Computed values

With r2SCAN+rVV10, we obtain for a Sb<sub>2</sub>TeSe<sub>2</sub>(0001)/SnSe(100) (Pnma) junction a work of separation per unit area of 0.34 J/m² and a shortest film–substrate distance of 3.49 Å.